## ZnCu2Mg3Y3 [P-62m]
DFT (r2SCAN) results
formation enthalpy: -0.23 eV/atom

## Al3Ga2InAs4Sb2 [Cm], -3% uniaxial strain along [100]
DFT (r2SCAN) results
remark: without LO-TO splitting
highest-frequency Γ mode without LO–TO splitting: 365 cm^-1

## Sb3AsO4F4 [P1]
r2SCAN+D3(BJ) results
lowest zone-centre optic mode frequency (negative when imaginary): 64.63 cm^-1

## InLaSr2Te4 [P2/m]
r2SCAN+rVV10 results
valence-band hole effective mass at an angle of 10° to the reciprocal axis c*: 0.30 m_e
b-axis hole effective mass: 0.51 m_e
effective mass of holes at 10° to the a-axis: 1.3 m_e

## Zr6As2O [C2/m]
DFT (r2SCAN) results
Zr 4d partial density of states at the Fermi level per eV per Zr atom: 0.72
As 4s partial density of states at the Fermi level per eV per As atom: 0.011
As 4p partial density of states at the Fermi level per eV per As atom: 0.061
O 2p partial density of states at the Fermi level per eV per O atom: 0.065

## C11H12N2O [P21]
r2SCAN+rVV10 results
stiffness coefficient c46: -0.1 GPa

## amorphous Ta–Ba–Ge–Si–O (17.8 at.% Ta, 6.2 at.% Ba, 4.9 at.% Ge, 3.6 at.% Si and 67.6 at.% O)
r2SCAN+rVV10 results
remark: a learned potential made the glass; this method failed its lab check; its conductivities tend to be low
thermal conductivity (Allen-Feldman, 600 K): 0.615 W/m-K

## Al8CdMgSr2 [Immm]
HISS results
average DOS within approximately ±0.4 eV of the Fermi level: 0.361 states/eV per atom
SrMgAl4–SrCdAl4 mixing energy (P6/mmm endmembers as reference): 0.559 meV atom⁻¹